Calculations on the radium cobalt osmium oxide RaCoOsO6 (space group P312) with r²SCAN+U yield a distance to the next valence band of its spin of 0.60 eV. Calculations on CsFe2PuCl8 (space group C2) with r²SCAN+U+rVV10 yield a distance to the next valence band of its spin of 0.11 eV and a distance to the valence top of the other spin of 1.38 eV. Calculations on NaTlCuCl6 (space group C2) with r²SCAN+rVV10 yield a distance to the next valence band of its spin of 0.22 eV. With r²SCAN, we obtain for NaGdOSe (space group I-4m2) a distance to the next valence band of its spin of 0.39 eV.